Calculated properties

r2SCAN meta-GGA run on ZrGe₇ (space group R-3m) finished: unit-cell volume (hexagonal axes, Z = 3) = 490.6 Å³
r2SCAN meta-GGA run on Si4Sn3Ge (space group P-43m) finished: conventional cell volume = 205.2 Å³, number of formula units Z = 1
GGA-PBE run on WC-type niobium(III) nitride (space group P-6m2) finished: unit cell volume (Z = 1) = 21.73 Å³
GFN1-xTB (tight binding) run on SiSn (space group P-6m2) finished: unit cell volume = 109.0 Å³, number of formula units Z = 2
r2SCAN meta-GGA run on wurtzite GaAs (space group P63mc) finished: unit cell volume (4 atoms) = 91.00 Å³
PET-OMat-S (machine-learned potential) run on Ni₂MnSi (space group P4/mmm) finished: cell volume (4 atoms) = 46.77 Å³
r2SCAN meta-GGA run on ordered ZnSn₀.₅Si₀.₅Sb₀.₅P₁.₅ (space group P1) finished: unit cell volume (8 atoms) = 181.1 Å³
r2SCAN meta-GGA run on CuLiH₂ (space group P4/mmm) finished: unit cell volume = 31.43 Å³, number of formula units Z = 1